Computed values

Te_As at the TiN(001)/In0.5Ga0.5As(001) interface, 2D concentration of 1.44×10¹⁴ atoms per cm² | DFT-r2SCAN (remark: an idealized interface; this method failed its lab check on Si and Ge) | energy relative to the main interface site (in place of As, in the interior of In0.5Ga0.5As): 1.14 eV | energy relative to the main interface site (in place of As, in the seventh atomic layer of In0.5Ga0.5As): 1.02 eV | energy relative to the main interface site (in place of As, in the third atomic layer of In0.5Ga0.5As): 0.79 eV | energy relative to the main interface site (in place of As, in the first atomic layer of In0.5Ga0.5As): 0.00 eV